Simulation summary

Crystal, Symmetry, Functional, Average distance d_avg from In to the 6 nearest atoms [Å], Average distance d_avg from Al to the 6 nearest atoms [Å]
monoclinic ordered Al0.75In0.25Br3, "C2, monoclinic", HSE06+D3, 2.672, 2.502